First-principles data

Q: What does r2SCAN+rVV10 give for non-crystalline zinc silicon tungsten oxide (Zn0.51Si0.3W0.19O1.68) (remark: a learned potential made the glass)?
A: The S_vib(300 K) is 2.43 k_B per atom and the zero-point vibrational energy (ZPVE) is 78.3 meV per atom.